Simulation summary

We ran HSE06 on the (10-10) surface of PbSb2O6-type SrSb2O6 in P-31m (ending in half a plane of SrO2 over Sb, from the bulk band edges) and found that its CBM depth below vacuum is 3.09 eV.

We ran r²SCAN on the (001) surface of YCuS2 in Pnma (ending in Cu over half a plane of S and 2 Y, from the bulk band edges) and found that its CBM depth below vacuum is 3.62 eV.

When a Pb<sub>2</sub>Sn<sub>4</sub>S<sub>3</sub>Se<sub>3</sub>(110) slab in P2/m (d<sub>slab</sub> = 7.2 Å) is calculated with PBEsol, the CBM depth below vacuum is 4.46 eV.

When a CsNbB<sub>2</sub>O<sub>6</sub>(110) slab in Pmn2<sub>1</sub> (half a layer of O termination above B, half a layer of O and O, from the bulk band edges) is calculated with HSE06, the CBM depth below vacuum is 2.02 eV.

When a Cs<sub>2</sub>Ca<sub>3</sub>(SO<sub>4</sub>)<sub>4</sub>(100) slab in P2<sub>1</sub>/c (O termination above SO<sub>2</sub>, from the bulk band edges) is calculated with HSE06, the CBM depth below vacuum is 1.27 eV.

When a SrV<sub>4</sub>O<sub>9</sub>(100) slab in P4/n (O termination above VO, from the bulk band edges) is calculated with HSE06, the CBM depth below vacuum is 4.17 eV.

When the (010) surface of GaAlTe3 in Cc (ending in AlTe2 over Te, from the bulk band edges) is calculated with r²SCAN+rVV10, the CBM depth below vacuum is 4.12 eV.

We ran HSE06 on a MgO(110) slab in Fm-3m (MgO termination above MgO, from the bulk band edges) and found that its CBM depth below vacuum is -0.13 eV. Experiment gives MgO (rocksalt, Fm-3m) a surface electron affinity of 0.85 eV (300 K).

We ran PBEsol on a Nd<sub>2</sub>O<sub>2</sub>S(11-20) slab in P-3m1 (d<sub>slab</sub> = 3.9 Å) and found that its CBM depth below vacuum is 3.20 eV.

We ran r²SCAN on the (110) surface of CuAlTeSe in Cc (ending in Te over Al, from the bulk band edges) and found that its CBM depth below vacuum is 3.71 eV.

When a MgBr<sub>2</sub>(0001) slab in P-3m1 (Br termination above Mg, from the bulk band edges) is calculated with r²SCAN+rVV10, the CBM depth below vacuum is 2.41 eV.

We ran HSE06 on a LaMg<sub>2</sub>ZnP<sub>3</sub>(10-10) slab in P6<sub>3</sub>/mmc (Mg<sub>2</sub>P (out of Mg<sub>2</sub>ZnP<sub>3</sub>) termination above ZnP<sub>2</sub> (out of Mg<sub>2</sub>ZnP<sub>3</sub>) and 2 La, from the bulk band edges) and found that its CBM depth below vacuum is 3.72 eV.

When a C<sub>18</sub>H<sub>10</sub>Cl<sub>8</sub>CuF<sub>4</sub>N<sub>2</sub>S<sub>2</sub>(10-1) slab in P-1 (H termination above Cl, from the bulk band edges) is calculated with HSE06, the CBM depth below vacuum is 3.25 eV.

When a Pb<sub>3</sub>P<sub>2</sub>S<sub>8</sub>(110) slab in P2<sub>1</sub>3 (half a layer of Pb<sub>2</sub>S<sub>4</sub> termination above S, from the bulk band edges) is calculated with r²SCAN+rVV10, the CBM depth below vacuum is 3.59 eV.

We ran HSE06 on a Rb<sub>2</sub>MnTe<sub>2</sub>(010) slab in Ibam (Rb termination above Te, from the bulk band edges) and found that its CBM depth below vacuum is 0.90 eV.

We ran r²SCAN on a B1 MgS(110) slab (half a layer of MgS termination above MgS, from the bulk band edges) and found that its CBM depth below vacuum is 2.23 eV.

We ran HSE06 on a C<sub>8</sub>H<sub>6</sub>Br<sub>2</sub>CdN<sub>4</sub>(110) slab in Cmcm (H termination above CN (out of CNBr<sub>2</sub>) and 2 N, from the bulk band edges) and found that its CBM depth below vacuum is 4.23 eV.

We ran HSE06 on a NiP<sub>4</sub>O<sub>11</sub>(010) slab in P2<sub>1</sub>/c (O termination above O and O, from the bulk band edges) and found that its CBM depth below vacuum is 3.44 eV.

We ran HISS on a two-dimensional crystal of InGaSSe in P3m1 (layer count 4) (remark: doubtful) and found that its CBM depth below vacuum is 4.28 eV.

When the (101) surface of AgIn5Te8 in P-42m (ending in 2 Te over 2 In, from the bulk band edges) is calculated with r²SCAN+rVV10, the CBM depth below vacuum is 4.61 eV.

We ran HSE06 on a Ba<sub>2</sub>NF(10-14) slab in R-3m (Ba termination above NF, from the bulk band edges) and found that its CBM depth below vacuum is 0.54 eV.

When a V<sub>2</sub>Te<sub>2</sub>O<sub>9</sub>(010) slab in Fdd2 (O termination above O and V, from the bulk band edges) is calculated with HSE06, the CBM depth below vacuum is 5.69 eV.

We ran HSE06 on the (10-11) surface of GaAl3O6 in R-3 (ending in GaO over O, from the bulk band edges) and found that its CBM depth below vacuum is 1.06 eV.

We ran HSE06 on the (11-20) surface of Gd3CuSiS7 in P63 (ending in Gd (out of GdS) over Gd, S (out of GdS) and S, from the bulk band edges) and found that its CBM depth below vacuum is 2.00 eV.